Computed values

Compound	Symmetry	Theory	Remark	Net moment [μB/formula unit]
MgH2F4	Fdd2	r²SCAN	-	0.00
TiMnFePt	Pmmm	r2SCAN-L	another spin order may be lower	4.61
Ac$_2$BiO$_3$Br$_3$	C2/m	r²SCAN	-	0.00
Pb$_2$Bi$_2$Se$_5$	P$\bar{3}$m1	r2SCAN+rVV10	-	0.00